{"compound": "Sn₂CoFeSi₂", "space_group": "C2", "method": "HSE", "unit cell volume [Å³]": 177.1, "number of atoms in the cell": 12}